DFT results

beta-BaCu$_{4}$S$_{3}$, K substitutional on Ba, optimal growth conditions for forming the defect by r²SCAN with HSE06 band edges (remark: The perfect crystal gains by a distortion that a defect or a carrier set off in another calculation, so it is probably unstable at 0 K, and these numbers are for the undistorted form) → E$_{f}$(q = 0, E$_{F}$ = E$_{VBM}$) 0.36 eV, E$_{f}$(q = -1, E$_{F}$ = E$_{VBM}$) 0.38 eV
TlBiTe2 in R-3m, Pb on Bi's site, in the growth that favours it most by r²SCAN+rVV10 with HSE06 band edges → E$_{f}$(q = 0, E$_{F}$ = E$_{VBM}$) 0.19 eV, E$_{f}$(q = -1, E$_{F}$ = E$_{VBM}$) 0.19 eV